Simulation summary

| Crystal | Symmetry | Method | Result |
|---|---|---|---|
| rocksalt LaS | - | BLYP | volume of the unit cell (Z = 4) 215.0 Å³ |
| half-Heusler CoTiSb | F4̄3m, #216 | B3LYP | cell volume 204.5 Å³; number of atoms in the cell 12; volume per atom 17.04 Å³ |
| AgY₈Ge₅ | I4̄, #82 | r2SCAN | unit cell volume (Z = 2) 697.2 Å³ |
| Zn₂AuMg | Fm3̄m, #225 | PBEsol | volume of the conventional unit cell 247.9 Å³; number of formula units Z 4; volume per atom 15.50 Å³ |
| CdHgS2 | Pmc21 | AM05 | cell volume V 203.2 Å³; number of formula units Z 2 |
| SnTaRu₂ | I4/mmm, #139 | r2SCAN | cell volume (Z = 2) 128.5 Å³ |
| FeYSr₃N₄ | P1̄, #2 | r2SCAN | volume of the conventional unit cell (36 atoms) 616.3 Å³ |
| In₇GeIrO₈ | F4̄3m, #216 | r2SCAN | cell volume 1049 Å³; number of atoms in the cell 68 |
| Fe₂YGe₂ | I4/mmm, #139 | PBEsol | volume of the unit cell (10 atoms) 154.7 Å³ |
| Nb₂MgSi₂ | P4/mbm, #127 | optB88-vdW | volume of the unit cell 164.2 Å³; number of atoms in the cell 10; volume per atom 16.42 Å³ |
| PtTe₂ | P3̄m1, #164 | PBE+D3(BJ) | unit cell volume 72.26 Å³; number of atoms in the cell 3 |
| HfZr₃O₈ | Amm2, #38 | r2SCAN | conventional cell volume 269.1 Å³; number of formula units Z 2; volume per atom 11.21 Å³ |